Q: What does r2SCAN meta-GGA give for BiPtBa (space group P-6m2, No. 187)?
A: The net magnetic moment per formula unit is 0.00 μB.

Task: estimate the HSE06 hybrid DFT result for CsClO4 (space group I41/amd).
Answer: net magnetic moment per formula unit 0.00 μB

Q: What does r2SCAN meta-GGA give for SmF3 (space group Pnma) (remark: 4f moments left out)?
A: The net magnetic moment per formula unit is 0.00 μB.

Task: estimate the r2SCAN+rVV10 result for Sc<sub>6</sub>MgS<sub>8</sub> (space group Fm-3m, No. 225).
Answer: net magnetic moment per formula unit 0.00 μB

Task: estimate the r2SCAN+rVV10 result for ZnLiPSe<sub>4</sub> (space group I-4, No. 82).
Answer: net magnetic moment per formula unit 0.00 μB

Q: What does GGA-PBE give for NbCrPb (space group P-62m) (remark: another spin order may be lower)?
A: The net magnetic moment per formula unit is 2.01 μB.

Task: estimate the r2SCAN+rVV10 result for Sn<sub>2</sub>PdTl<sub>2</sub>Cs<sub>2</sub>Te<sub>9</sub> (space group P4/mbm, No. 127).
Answer: net magnetic moment per formula unit 0.00 μB

Q: What does r2SCAN meta-GGA give for PtMnGe (space group P6<sub>3</sub>/mmc, No. 194)?
A: The net magnetic moment per formula unit is 4.08 μB.

Q: What does r2SCAN+rVV10 give for InZr<sub>2</sub>C MAX phase (space group P6<sub>3</sub>/mmc, No. 194)?
A: The net magnetic moment per formula unit is 0.00 μB.

Q: What does r2SCAN+rVV10 give for YB<sub>3</sub>O<sub>6</sub> (space group P-1, No. 2)?
A: The net magnetic moment per formula unit is 0.00 μB.

Task: estimate the PBE+U result for Cr<sub>2</sub>Sr<sub>2</sub>SiO<sub>7</sub> (space group P2<sub>1</sub>, No. 4).
Answer: net magnetic moment per formula unit 0.00 μB

Q: What does HSE06 hybrid DFT give for K4SeS (space group P4/mmm)?
A: The net magnetic moment per formula unit is 0.00 μB.